Computed values

crystal & symmetry & system & theory & remark & result \\
\hline
Cu$_{2}$ZrTe$_{3}$ & C2/m, #12 & holes & HSE06 + spin-orbit coupling & - & Seebeck coefficient α for a doping density of 1e+18/cm³ at 600 K 58 μV K⁻¹; Seebeck coefficient α for a doping density of 1e+19/cm³ at 600 K 170 μV K⁻¹; Seebeck coefficient α for a doping density of 1e+20/cm³ at 600 K 109 μV K⁻¹ \\
SnS$_{2}$ & R$\bar{3}$m, #166 & holes & r²SCAN + spin-orbit coupling & - & Seebeck coefficient α for a doping density of 1e+18/cm³ at 600 K 764 μV K⁻¹; Seebeck coefficient α for a doping density of 1e+19/cm³ at 600 K 566 μV K⁻¹; Seebeck coefficient α for a doping density of 1e+20/cm³ at 600 K 368 μV K⁻¹; Seebeck coefficient α for a doping density of 1e+21/cm³ at 600 K 183 μV K⁻¹ \\
CaTiTeO6 & P312 & holes & HSE06 + spin-orbit coupling & The holes are so heavy that they may hop rather than move in bands, which the calculation assumes & Seebeck coefficient α for a doping density of 1e+18/cm³ at 600 K 836 μV K⁻¹; Seebeck coefficient α for a doping density of 1e+19/cm³ at 600 K 638 μV K⁻¹; Seebeck coefficient α for a doping density of 1e+20/cm³ at 600 K 440 μV K⁻¹; Seebeck coefficient α for a doping density of 1e+21/cm³ at 600 K 241 μV K⁻¹ \\
BaAuSeF & Cmme, #67 & free carriers (electrons) & r²SCAN + spin-orbit coupling & - & Seebeck coefficient α for a doping density of 1e+18/cm³ at 600 K -565 μV K⁻¹; Seebeck coefficient α for a doping density of 1e+19/cm³ at 600 K -369 μV K⁻¹; Seebeck coefficient α for a doping density of 1e+20/cm³ at 600 K -192 μV K⁻¹; Seebeck coefficient α for a doping density of 1e+21/cm³ at 600 K -80 μV K⁻¹ \\
LaTe3 & Cmcm & holes & r²SCAN + spin-orbit coupling & The undoped crystal's own electrons and holes change the coefficient by 10 μV/K or more up to 10²¹ per cm³ at 300 K, up to 10²¹ at 600 K and up to 10²¹ at 900 K, and the second set's often at heavier doping and lower temperature too. Those values, of which some even have their sign reversed, hang on the overlap, and on giving electrons and holes the same relaxation time. r2SCAN can close a real gap. HSE06 gives these bands no gap & Seebeck coefficient α for a doping density of 1e+18/cm³ at 600 K -4 μV K⁻¹ \\
La$_{2}$Cu$_{2}$O$_{2}$SeS & P4mm, #99 & free carriers (electrons) & r²SCAN + spin-orbit coupling & - & Seebeck coefficient α for a doping density of 1e+18/cm³ at 600 K -560 μV K⁻¹; Seebeck coefficient α for a doping density of 1e+19/cm³ at 600 K -363 μV K⁻¹; Seebeck coefficient α for a doping density of 1e+20/cm³ at 600 K -173 μV K⁻¹; Seebeck coefficient α for a doping density of 1e+21/cm³ at 600 K -64 μV K⁻¹ \\
beta-InSe & P63/mmc & holes & r²SCAN + spin-orbit coupling & The undoped crystal's own electrons and holes change the coefficient by 10 μV/K or more up to 10¹⁸ per cm³ at 900 K, and the second set's often at heavier doping and lower temperature too. Those values hang on the gap, and on giving electrons and holes the same relaxation time. r2SCAN usually makes a gap too narrow. HSE06 gives these bands a gap of 1.18 eV & Seebeck coefficient α for a doping density of 1e+18/cm³ at 600 K 517 μV K⁻¹; Seebeck coefficient α for a doping density of 1e+19/cm³ at 600 K 321 μV K⁻¹; Seebeck coefficient α for a doping density of 1e+20/cm³ at 600 K 140 μV K⁻¹ \\
KCuS & Pnma, #62 & holes & HSE06 + spin-orbit coupling & - & Seebeck coefficient α for a doping density of 1e+18/cm³ at 600 K 732 μV K⁻¹; Seebeck coefficient α for a doping density of 1e+19/cm³ at 600 K 533 μV K⁻¹; Seebeck coefficient α for a doping density of 1e+20/cm³ at 600 K 334 μV K⁻¹; Seebeck coefficient α for a doping density of 1e+21/cm³ at 600 K 126 μV K⁻¹ \\
BaYSe$_{2}$F & P4/mmm, #123 & free carriers (electrons) & HSE06 + spin-orbit coupling & - & Seebeck coefficient α for a doping density of 1e+18/cm³ at 600 K -483 μV K⁻¹; Seebeck coefficient α for a doping density of 1e+19/cm³ at 600 K -288 μV K⁻¹; Seebeck coefficient α for a doping density of 1e+20/cm³ at 600 K -120 μV K⁻¹ \\
wurtzite-derived Mg$_{2}$PN$_{3}$ & - & holes & r²SCAN + spin-orbit coupling & - & Seebeck coefficient α for a doping density of 1e+18/cm³ at 600 K 700 μV K⁻¹; Seebeck coefficient α for a doping density of 1e+19/cm³ at 600 K 502 μV K⁻¹; Seebeck coefficient α for a doping density of 1e+20/cm³ at 600 K 307 μV K⁻¹; Seebeck coefficient α for a doping density of 1e+21/cm³ at 600 K 136 μV K⁻¹ \\
CuIn$_{3}$Sb$_{2}$Te$_{2}$ & P$\bar{4}$m2, #115 & free carriers (electrons) & r²SCAN + spin-orbit coupling & The undoped crystal's own electrons and holes change the coefficient by 10 μV/K or more up to 10¹⁸ per cm³ at 600 K and up to 10¹⁹ at 900 K, and the second set's often at heavier doping and lower temperature too. Those values hang on the gap, and on giving electrons and holes the same relaxation time. r2SCAN usually makes a gap too narrow & Seebeck coefficient α for a doping density of 1e+18/cm³ at 600 K -98 μV K⁻¹; Seebeck coefficient α for a doping density of 1e+19/cm³ at 600 K -132 μV K⁻¹; Seebeck coefficient α for a doping density of 1e+20/cm³ at 600 K -92 μV K⁻¹ \\
BeZnGe2As4 & I-42m & holes & r²SCAN + spin-orbit coupling & The undoped crystal's own electrons and holes change the coefficient by 10 μV/K or more up to 10¹⁹ per cm³ at 300 K, up to 10²⁰ at 600 K and up to 10²⁰ at 900 K, and the second set's often at heavier doping and lower temperature too. Those values, of which some even have their sign reversed, hang on the gap, and on giving electrons and holes the same relaxation time. r2SCAN can close a real gap. HSE06 gives these bands a gap of 0.37 eV & Seebeck coefficient α for a doping density of 1e+18/cm³ at 600 K -50 μV K⁻¹; Seebeck coefficient α for a doping density of 1e+19/cm³ at 600 K 30 μV K⁻¹; Seebeck coefficient α for a doping density of 1e+20/cm³ at 600 K 167 μV K⁻¹; Seebeck coefficient α for a doping density of 1e+21/cm³ at 600 K 72 μV K⁻¹ \\
HoP$_{5}$ & P2$_{1}$/m, #11 & free carriers (electrons) & r²SCAN + spin-orbit coupling & The undoped crystal's own electrons and holes change the coefficient by 10 μV/K or more up to 10¹⁹ per cm³ at 600 K and up to 10¹⁹ at 900 K, and the second set's often at heavier doping and lower temperature too. Those values hang on the gap, and on giving electrons and holes the same relaxation time. r2SCAN usually makes a gap too narrow. In the DFT code and without spin-orbit coupling, HSE06 gives these bands a gap of 0.67 eV & Seebeck coefficient α for a doping density of 1e+18/cm³ at 600 K -177 μV K⁻¹; Seebeck coefficient α for a doping density of 1e+19/cm³ at 600 K -292 μV K⁻¹; Seebeck coefficient α for a doping density of 1e+20/cm³ at 600 K -139 μV K⁻¹; Seebeck coefficient α for a doping density of 1e+21/cm³ at 600 K -41 μV K⁻¹ \\
chalcopyrite ZnGeN$_{2}$ & - & holes & HSE06 + spin-orbit coupling & - & Seebeck coefficient α for a doping density of 1e+18/cm³ at 600 K 696 μV K⁻¹; Seebeck coefficient α for a doping density of 1e+19/cm³ at 600 K 498 μV K⁻¹; Seebeck coefficient α for a doping density of 1e+20/cm³ at 600 K 310 μV K⁻¹; Seebeck coefficient α for a doping density of 1e+21/cm³ at 600 K 154 μV K⁻¹ \\
baddeleyite-type NbON & P2$_{1}$/c, #14 & holes & r²SCAN + spin-orbit coupling & - & Seebeck coefficient α for a doping density of 1e+18/cm³ at 600 K 744 μV K⁻¹; Seebeck coefficient α for a doping density of 1e+19/cm³ at 600 K 546 μV K⁻¹; Seebeck coefficient α for a doping density of 1e+20/cm³ at 600 K 350 μV K⁻¹; Seebeck coefficient α for a doping density of 1e+21/cm³ at 600 K 177 μV K⁻¹ \\
Bi$_{2}$(CO$_{3}$)$_{3}$ & I2$_{1}$3, #199 & free carriers (electrons) & HSE06 + spin-orbit coupling & - & Seebeck coefficient α for a doping density of 1e+18/cm³ at 600 K -710 μV K⁻¹; Seebeck coefficient α for a doping density of 1e+19/cm³ at 600 K -511 μV K⁻¹; Seebeck coefficient α for a doping density of 1e+20/cm³ at 600 K -314 μV K⁻¹; Seebeck coefficient α for a doping density of 1e+21/cm³ at 600 K -126 μV K⁻¹ \\
Cs$_{2}$Hg$_{3}$S$_{4}$ & Ibam, #72 & free carriers (electrons) & r²SCAN + spin-orbit coupling & - & Seebeck coefficient α for a doping density of 1e+18/cm³ at 600 K -443 μV K⁻¹; Seebeck coefficient α for a doping density of 1e+19/cm³ at 600 K -250 μV K⁻¹; Seebeck coefficient α for a doping density of 1e+20/cm³ at 600 K -93 μV K⁻¹ \\
CaRu$_{2}$As$_{2}$ & I4/mmm, #139 & free carriers (electrons) & r²SCAN + spin-orbit coupling & The undoped crystal's own electrons and holes change the coefficient by 10 μV/K or more up to 10²¹ per cm³ at 300 K, up to 10²¹ at 600 K and up to 10²¹ at 900 K, and the second set's often at heavier doping and lower temperature too. Those values hang on the overlap, and on giving electrons and holes the same relaxation time. r2SCAN can close a real gap. HSE06 gives these bands no gap & Seebeck coefficient α for a doping density of 1e+18/cm³ at 600 K -3 μV K⁻¹; Seebeck coefficient α for a doping density of 1e+19/cm³ at 600 K -3 μV K⁻¹; Seebeck coefficient α for a doping density of 1e+20/cm³ at 600 K -3 μV K⁻¹; Seebeck coefficient α for a doping density of 1e+21/cm³ at 600 K -2 μV K⁻¹ \\
LaYCu$_{2}$O$_{4}$ & P$\bar{3}$m1, #164 & free carriers (electrons) & HSE06 + spin-orbit coupling & - & Seebeck coefficient α for a doping density of 1e+18/cm³ at 600 K -677 μV K⁻¹; Seebeck coefficient α for a doping density of 1e+19/cm³ at 600 K -479 μV K⁻¹; Seebeck coefficient α for a doping density of 1e+20/cm³ at 600 K -284 μV K⁻¹; Seebeck coefficient α for a doping density of 1e+21/cm³ at 600 K -111 μV K⁻¹ \\
Ba6Ge2NF & P21/c & electrons & HSE06 + spin-orbit coupling & - & Seebeck coefficient α for a doping density of 1e+18/cm³ at 600 K -522 μV K⁻¹; Seebeck coefficient α for a doping density of 1e+19/cm³ at 600 K -330 μV K⁻¹; Seebeck coefficient α for a doping density of 1e+20/cm³ at 600 K -161 μV K⁻¹; Seebeck coefficient α for a doping density of 1e+21/cm³ at 600 K -71 μV K⁻¹ \\
NaInSe2 & R-3m & holes & r²SCAN + spin-orbit coupling & - & Seebeck coefficient α for a doping density of 1e+18/cm³ at 600 K 754 μV K⁻¹; Seebeck coefficient α for a doping density of 1e+19/cm³ at 600 K 556 μV K⁻¹; Seebeck coefficient α for a doping density of 1e+20/cm³ at 600 K 359 μV K⁻¹; Seebeck coefficient α for a doping density of 1e+21/cm³ at 600 K 169 μV K⁻¹ \\
Cu2WSe4 & I-42m & electrons & HSE06 + spin-orbit coupling & - & Seebeck coefficient α for a doping density of 1e+18/cm³ at 600 K -762 μV K⁻¹; Seebeck coefficient α for a doping density of 1e+19/cm³ at 600 K -564 μV K⁻¹; Seebeck coefficient α for a doping density of 1e+20/cm³ at 600 K -368 μV K⁻¹; Seebeck coefficient α for a doping density of 1e+21/cm³ at 600 K -187 μV K⁻¹ \\
SnTa$_{2}$O$_{6}$ & C2/c, #15 & free carriers (electrons) & HSE06 + spin-orbit coupling & - & Seebeck coefficient α for a doping density of 1e+18/cm³ at 600 K -760 μV K⁻¹; Seebeck coefficient α for a doping density of 1e+19/cm³ at 600 K -561 μV K⁻¹; Seebeck coefficient α for a doping density of 1e+20/cm³ at 600 K -362 μV K⁻¹; Seebeck coefficient α for a doping density of 1e+21/cm³ at 600 K -160 μV K⁻¹ \\
In$_{6}$S$_{7}$ & P2$_{1}$/m, #11 & free carriers (electrons) & r²SCAN + spin-orbit coupling & The undoped crystal's own electrons and holes change the coefficient by 10 μV/K or more up to 10¹⁸ per cm³ at 600 K and up to 10¹⁹ at 900 K, and the second set's often at heavier doping and lower temperature too. Those values hang on the gap, and on giving electrons and holes the same relaxation time. r2SCAN usually makes a gap too narrow. HSE06 gives these bands a gap of 0.81 eV & Seebeck coefficient α for a doping density of 1e+18/cm³ at 600 K -434 μV K⁻¹; Seebeck coefficient α for a doping density of 1e+19/cm³ at 600 K -348 μV K⁻¹; Seebeck coefficient α for a doping density of 1e+20/cm³ at 600 K -181 μV K⁻¹; Seebeck coefficient α for a doping density of 1e+21/cm³ at 600 K -57 μV K⁻¹ \\